DFT results

| Formula | Space group | Case | Method | Remark | Mean κL at 300 K (BTE, PBEsol) [W m-1 K-1] | Lowest directional κL at 300 K from the PBEsol phonon Boltzmann transport equation [W m-1 K-1] | Lattice thermal conductivity anisotropy κ_max/κ_min at 300 K (PBEsol, BTE) |
|---|---|---|---|---|---|---|---|
| GaCrTeO6 | P42nm | temperature: 300 | Boltzmann equation in PBEsol | without scattering by spins | 21.19 | 20.02 | 1.18 |